Calculations on NiRh$_{2}$Zn$_{3}$ (space group P$\bar{3}$m1) with r²SCAN yield an occupation n_3d per Ni atom of 9.0, a barycentre of the filled part of the Ni 3d band referenced to the Fermi energy of -1.35 eV, an occupation n_4d per Rh atom of 8.8, a barycentre of the filled part of the Rh 4d band referenced to the Fermi energy of -2.15 eV, an occupation n_3d per Zn atom of 10 and a barycentre of the filled part of the Zn 3d band referenced to the Fermi energy of -6.92 eV.
With r2SCANh, we obtain for Bi$_{2}$Ti$_{2}$O$_{7}$ (space group P2$_{1}$) a calculated minimum direct band gap of 3.73 eV, a calculated band gap in the presence of spin-orbit coupling of 3.58 eV, a crystallographic density D$_{x}$ of 7.42 g/cc and an energy above the lowest-energy combination of other phases of 20 meV atom⁻¹. Measurements on Bi2Ti2O7 (Fd-3m) find a band gap of 3.0 eV.
Calculations on Li$_{3}$Ba$_{2}$TaN$_{4}$ (space group C2/c) with r2SCAN+rVV10 yield an atomic volume of 15.2 Å³ per atom.
With HSE06 + SOC, we obtain for holes in ScNbO$_{4}$ (space group C2/m) (remark: The holes are so heavy that they may hop rather than move in bands, which the calculation assumes) a S at carrier concentration 1e+18 cm⁻³ and T = 600 K of 861 μV/K, a S at carrier concentration 1e+19 cm⁻³ and T = 600 K of 662 μV/K, a S at carrier concentration 1e+20 cm⁻³ and T = 600 K of 464 μV/K and a S at carrier concentration 1e+21 cm⁻³ and T = 600 K of 263 μV/K.
With r²SCAN, we obtain for Sr$_{2}$SbO$_{2}$Se$_{2}$ (space group C2/m) an imaginary part of the interband dielectric function at 3 eV of 2.5 and an imaginary part of the interband dielectric function at 5 eV of 7.2.
Calculations on BaPtP$_{2}$ (space group P2/m) with r²SCAN yield a worst-axis ρ$_{0λ}$ of 161 ×10⁻¹⁶ Ω m².
With PBEsol+DMFT, we obtain for V$_{3}$S$_{4}$Se$_{2}$ (space group P3m1) (keeping the Sn$_{3}$S$_{4}$Se$_{2}$ lattice) a long-time d-shell moment in the paramagnet (maximum over sites) of 1.333 Bohr magnetons, a largest instantaneous d-electron local moment of 2.045 Bohr magnetons and a quasiparticle mass enhancement factor m*/m$_{b}$ of 2.343.
Calculations on Zr$_{4}$Rh$_{3}$Pt (space group Pm) with r²SCAN yield an occupation n_4d per Zr atom of 2.9, a barycentre of the filled part of the Zr 4d band referenced to the Fermi energy of -2.67 eV, an occupation n_4d per Rh atom of 8.3, a barycentre of the filled part of the Rh 4d band referenced to the Fermi energy of -2.99 eV, an occupation n_5d per Pt atom of 8.9 and a barycentre of the filled part of the Pt 5d band referenced to the Fermi energy of -4.27 eV.
With r²SCAN, we obtain for Ba$_{2}$AgTaO$_{6}$ (space group Fm$\bar{3}$m) a Pugh ratio (K/G) of 1.92, a longitudinal elastic wave velocity (v$_{l}$) of 5.52 km/s, a S-wave velocity V$_{S}$ of 3.06 km/s, an average sound velocity of 3.41 km/s, a T$_{D}$ of 419 K and a glass limit of κ$_{lat}$ of 1.1 W m⁻¹ K⁻¹.
Calculations on monolayer ZrSe3 on RhTe2 with r2SCAN+rVV10 yield a W$_{ad}$ (unrelaxed) of 0.300 J/m^2, an interlayer distance of 3.505 Å, a work function Φ of the contact of 5.186 eV and a vacuum level shift on adding the 2D layer of -0.109 eV.
Calculations on TmPdIn (space group P$\bar{6}$2m) with r²SCAN yield an elastic stiffness C11 of 144 GPa, an elastic stiffness C12 of 87.0 GPa, an elastic stiffness C13 of 84.9 GPa, an elastic stiffness C33 of 113 GPa and an elastic stiffness C44 of 47.5 GPa.
With r²SCAN, we obtain for Ta$_{9}$S$_{5}$ (space group P4/nmm) an atomic volume of 17.6 Å³ per atom.